Simulation summary

crystal	symmetry	case	method	remark	ΔEf [eV per atom]
Br3Os2Th4	No. 164	-	vdW-DF-cx	-	-0.9
Ag5Br4F	No. 160	-	r²SCAN+rVV10	-	-0.5
GeMgSe3Zn	No. 156	-	PBEsol	-	-0.6
CrDy4Ga12	No. 229	-	r²SCAN	-	-0.6
CGe2Si2Sn3	No. 38	-	SCAN+rVV10	-	0.5
ScTe3	No. 63	atomically thin sheet, layer number N = 1	LDA	doubtful: it includes the strain energy of another functional's geometry	-0.7
Br5NaTc	No. 15	-	r²SCAN+rVV10	-	-0.9
AgAu2CuMg2Sc2	No. 115	-	r²SCAN	-	-0.5
Pt2NiAl3	P4/mmm	-	PBEsol	-	-0.9
Be2Ni2OsPa	No. 65	-	r²SCAN	-	-0.4
P2Pd8Si	No. 12	-	r²SCAN	-	-0.5
PtSiTi	No. 186	-	r²SCAN+rVV10	-	-1.0